AgVOF4 (P21/c), (100) surface, ending in F over AgO, from the bulk band edges
functional: DFT (r2SCAN)
E_vac − E_CBM: 5.25 eV

As2GdK3S8 (C2/c, #15), (010) slab, terminated by a half layer of K over KS2, from the bulk band edges
functional: r2SCAN+rVV10
E_vac − E_CBM: 2.77 eV

Bi2CaMn2 (P21/m, #11), (10-1) slab, terminated by Bi over Mn, from the bulk band edges
functional: hybrid DFT (HSE06)
E_vac − E_CBM: 3.46 eV

Mo3O12Rb2Se (P63, #173), (0001) slab, terminated by Rb over 3 O, from the bulk band edges
functional: hybrid DFT (HSE06)
E_vac − E_CBM: 3.33 eV

Ba3Ga10GeO20 (C2/m, #12), (110) slab, terminated by O over BaGa2O2, from the bulk band edges
functional: hybrid DFT (HSE06)
E_vac − E_CBM: 2.27 eV

Bi3InSe8Sn2 (C2/m, #12), (100) slab, terminated by Sn over 2 Se, from the bulk band edges
functional: r2SCAN+rVV10
E_vac − E_CBM: 4.19 eV

CoF6Pt (R-3, #148), (0001) slab, terminated by a half layer of Co over 3 F, from the bulk band edges
functional: hybrid DFT (HSE06)
E_vac − E_CBM: 6.50 eV

Cd2HgO3 (R-3m, #166), (10-11) slab, terminated by a half layer of O over Cd, from the bulk band edges
functional: hybrid DFT (HSE06)
E_vac − E_CBM: 4.95 eV

Br6CdV2 (C2/m, #12), ultrathin sheet, 2 layers thick
functional: r2SCAN+D3(BJ)
remark: not the ground state
E_vac − E_CBM: 3.26 eV

As2BaGeO8 (C2/m, #12), (100) slab, terminated by O over O and As, from the bulk band edges
functional: DFT (r2SCAN)
E_vac − E_CBM: 5.24 eV

Ba2SeS (R-3m), (21-34) surface, ending in Ba2SeS over Ba2SeS, from the bulk band edges
functional: hybrid DFT (HSE06)
E_vac − E_CBM: 2.02 eV

SrMg2P2 (P-3m1), (10-12) surface, ending in P over Mg, from the bulk band edges
functional: hybrid DFT (HSE06)
E_vac − E_CBM: 2.69 eV

In2SnTe (I-42d), (001) surface, ending in half a plane of In over SnTe, from the bulk band edges
functional: hybrid DFT (HSE06)
E_vac − E_CBM: 4.16 eV

RbCaSb (P4/nmm), (100) surface, 16.0 Å film
functional: DFT (r2SCAN)
E_vac − E_CBM: 2.00 eV

Cs3Au2Br11 (P21/c), (010) surface, ending in Br over Cs, from the bulk band edges
functional: hybrid DFT (HSE06)
E_vac − E_CBM: 4.57 eV

Sr2CaSbN (P4/mmm), (100) surface, ending in half a plane of SrCaN over SrSb, from the bulk band edges
functional: r2SCAN+rVV10
E_vac − E_CBM: 1.70 eV

CaF5Ti (C2/c, #15), (110) slab, terminated by F over F and Ca, from the bulk band edges
functional: r2SCAN+U
E_vac − E_CBM: 2.99 eV

AsCaSbSrZn (Cmc21, #36), (010) slab, terminated by Sr over As, from the bulk band edges
functional: r2SCAN+rVV10
E_vac − E_CBM: 1.67 eV

germanium(II) iodide (GeI2) (P-3m1, #164), ultrathin sheet, 2 layers thick
functional: DFT (LDA)
E_vac − E_CBM: 3.88 eV

Br3CdTl (Pnma, #62), (102) slab, terminated by Tl over Br, from the bulk band edges
functional: r2SCAN+rVV10
E_vac − E_CBM: 3.13 eV

Ca4O9Ru2 (P21/c, #14), (100) slab, terminated by a half layer of Ca over O and Ca, from the bulk band edges
functional: DFT (r2SCAN)
E_vac − E_CBM: 1.65 eV

ordered In0.75Al0.25As (P-43m, #215), (210) slab, terminated by As over 2 In, from the bulk band edges
functional: hybrid DFT (HSE06)
E_vac − E_CBM: 3.85 eV

NbPo2H (R3m), sheet, 3 layers
functional: HSE06+D3
E_vac − E_CBM: 3.35 eV

AuI4K5 (I4/mmm, #139), (001) slab, 17.3 Å slab
functional: DFT (r2SCAN)
E_vac − E_CBM: 2.07 eV